Simulation summary

Zr3Rh2PdZn3 [P-62m] was studied in r2SCAN meta-GGA, where its average partial charge on zirconium by Bader partitioning equals 1.61 e, its average partial charge on rhodium by Bader partitioning equals -1.66 e, its average partial charge on palladium by Bader partitioning equals -1.07 e and its average partial charge on zinc by Bader partitioning equals -0.15 e. Ge4 Pd4 Pt3 [P3m1] (on the lattice of Pt3Ni4Ge4) was studied in r2SCAN meta-GGA, where its mean distance to the closest neighbouring atom equals 2.420 angstrom and its avg. 1NN shell distance (Pd site) equals 2.655 angstrom. a manganese ditelluride(010) slab [Pnnm] (terminated by Te over Mn) was studied in r2SCAN meta-GGA, where its magnetic moment within the atomic spheres of the uppermost Mn atoms equals 4.34 μ_B. Within r2SCAN meta-GGA, D022 TaPd3 (-1.5% biaxial strain in the (001) plane) is found to have a calculated E_gap of 0.00 eV. Al substituting for Si next to F at an interstitial site in low quartz (silicon(IV) oxide) was studied in HSE06 hybrid DFT (remark: Al_Si–F_i can rearrange into a lower defect; shallow levels aren't counted), where its highest thermodynamically stable charge state equals 1 e and its q_min (most negative stable charge) equals -2 e. Within r2SCAN meta-GGA, Ir2 Rh3 V3 [Immm] is found to have a local magnetic moment on Ir of -0.06 μ_B. As1 Sb1 Sc2 [P63/mmc] was studied in r2SCAN meta-GGA, where its modulus of elasticity in shear equals 51 GPa and its Young modulus equals 126 GPa. Ag2 Ti1 [P6/mmm] was studied in r2SCAN meta-GGA, where its E_form equals 0.11 eV per atom. LiFe4CrO8 [C2/m] was studied in r2SCAN+U, where its E_form equals -1.90 eV per atom. NiGe [P4/nmm] (-3% biaxial strain in the (110) plane) was studied in DFT-LDA, where its electronic density of states near the Fermi level (within about 0.2 eV) equals 0.339 states/eV per atom and its average v_F equals 5.470 10⁵ m/s. Within r2SCAN+rVV10, Br5 In4 Rb1 [I4/m] (remark: has imaginary modes) is found to have a minimum phonon frequency (negative if imaginary) of -44 1/cm, a maximum phonon wavenumber of 133 1/cm and an ω_LO,max at Γ of 133 1/cm. Within r2SCAN meta-GGA, Ag1 Ga4 Ni5 [P4/mmm] is found to have a calculated E_gap of 0.00 eV. Within r2SCAN meta-GGA, Ru2CuAl6 [C2/c] is found to have a crystal density of 4.803 g/cm3, a mean distance to the closest neighbouring atom of 2.508 angstrom, a lattice parameter along the a axis of 7.153 angstrom, a unit-cell edge length b of 12.37 angstrom, a cell parameter along the c axis of 7.085 angstrom and a lattice parameter β (conventional cell) of 109.4 degrees. Ba2MgAsP [Cmc21] was studied in r2SCAN and r2SCAN+rVV10, where its maximum Pockels coefficient r_max equals 4.49 pm/V, its maximum electro-optic figure of merit n³r equals 103 pm/V and its maximum electro-optic figure of merit n³r/ε (ε along the field) equals 6.67 pm/V. Within r2SCAN+rVV10 shifted to the HSE06 gap, magnesium selenide [P42/mnm] is found to have a long-wavelength index of refraction of 2.05, an electronic contribution to the dielectric constant of 4.20, an index of refraction n for 589 nm light of 2.13, an optical anisotropy Δn in the long-wavelength limit of 0.001, an optical birefringence at 589 nm of 0.002 and an Abbe number V_d of 19. As measured, MgSe (phase not stated) has a refractive index of 2.42 (at 589 nm). As measured, MgSe (rock salt, Fm-3m) has an electronic permittivity of 5.9. Within HSE06 hybrid DFT, strontium dibromide [Pbca] is found to have a calculated smallest valence-to-conduction band separation at the same k-point of 5.72 eV. Ar_i diffusion in zirconium(IV) oxide (monoclinic, q=0) was studied in HSE06 hybrid DFT (remark: this method missed its lab check), where its migration barrier in the (1 0 0) plane equals 2.25 eV. A Mo-on-Mg antisite in MgMoO4·H2O [P-1] was studied in r2SCAN with HSE06 band edges, where its ZPL energy for electron capture by the +2 charge state equals 3.16 eV, its reorganisation energy λ for electron capture by a centre of charge +2 equals 0.84 eV, its average vibrational quantum for electron capture by a centre of charge +2 equals 87 meV, its lower bound on the electron–phonon coupling strength (Huang–Rhys S) for electron capture at defect charge +2 equals 9.7 and its peak emission energy E_em for electron capture at charge +2 (if radiative) equals 2.32 eV. Within r2SCAN meta-GGA, Cu2ZnHfS4 [I-42m] (at 300 K) is found to have an a-axis lattice thermal conductivity of 3.9 W/(m K), a b-axis lattice thermal conductivity of 3.9 W/(m K) and a c-axis lattice thermal conductivity of 3.6 W/(m K). Within r2SCAN meta-GGA, a La2 Ni3 Ru1(10-11) slab [R-3m] (terminated by Ni over La) is found to have a work function φ of 3.07 eV. Na2MgSiO4 [Pc] was studied in r2SCAN meta-GGA, where its low-frequency dielectric constant equals 5.3. Within GGA-PBEsol, CuAg [P-3m1] is found to have a lowest Γ-point phonon frequency excluding acoustic modes (imaginary reported as negative) of 54.06 1/cm, a ρ_ph(300 K) in the ab plane of 3.152 μΩ-cm, a phonon-induced electrical resistivity in the c direction at 300 K of 3.126 μΩ-cm, an electron-phonon coupling constant λ of 0.203 and an electron mean free path (EMFP) at 300 K of 26.03 nm. Within r2SCAN+rVV10, NbB2(0001) grown on SrTiO3(100) is found to have a minimum distance across the interface d_min of 2.16 angstrom and an interfacial dipole energy of 0.623 eV. Hf1 Na2 S6 U2 [C2/m] was studied in r2SCAN meta-GGA, where its average partial charge on sodium by Bader partitioning equals 0.87 e, its average partial charge on uranium by Bader partitioning equals 1.94 e, its average partial charge on hafnium by Bader partitioning equals 2.19 e and its average partial charge on sulfur by Bader partitioning equals -1.30 e. Within HSE06 hybrid DFT, the (100) surface of Ag2HfTe3 [C2/m] (ending in Ag over Te, from the bulk band edges) is found to have a surface electron affinity χ of 3.81 eV. Within r2SCAN meta-GGA, Fe3 P8 Pd1 [P2/m] is found to have an orbital-resolved DOS at E_F for Fe 3d (eV⁻¹ per Fe atom) of 0.20, an orbital-resolved DOS at E_F for Pd 4d (eV⁻¹ per Pd atom) of 0.075 and an orbital-resolved DOS at E_F for P 3p (eV⁻¹ per P atom) of 0.079. Within r2SCAN meta-GGA, SrLa4AcGa5HfO18 [P3] is found to have an atomic volume of 12.2 Å³/atom. a rubidium hexafluoroantimonate(11-20) slab [R-3] was studied in r2SCAN+rVV10, where its surface EA (semi-local DFT) equals 4.09 eV and its surface semilocal ionization energy equals 10.34 eV. Within r2SCAN meta-GGA, chalcopyrite LiInTe2 [I-42d] is found to have a powder SHG coefficient of 38.9 pm/V, a max. d_SHG (all polarizations parallel) of 53.1 pm/V and a Miller's ratio of 0.242 pm/V. YZr2N3 [I4/mmm] was studied in r2SCAN meta-GGA, where its electrical resistivity due to phonon scattering at 300 K in the direction of highest conductivity (r²SCAN plus any spin-orbit coupling correction) equals 21.05 μΩ-cm. Within r2SCAN+rVV10, As(0001) grown on SiB3(110) is found to have a minimum distance across the interface d_min of 2.07 angstrom and an interfacial dipole energy of 0.16 eV. Within r2SCAN+U, Cr1 O3 Pb1 [Pm-3m] is found to have a net magnetic moment μ of 0.40 Bohr magnetons per atom.